{"formula": "Ca2Li2SeTeF2", "sg": "P4mm, #99", "xc": "HSE06", "incompressibility [GPa]": 49}
{"formula": "rhombohedral Gd2Fe17", "sg": "R-3m, #166", "xc": "r2SCAN", "incompressibility [GPa]": 135}